[DFT-r2SCAN] WTiAs2 (#44): distance to the convex hull = 57 meV/atom, energy of cohesion = 5.11 eV/atom, total DOS at the Fermi energy = 0.09 per eV per atom, γ_bare = 0.88 mJ/(mol K²), ρ_calc = 9.67 g/cc, DFT+SOC formation energy = -0.501 eV/atom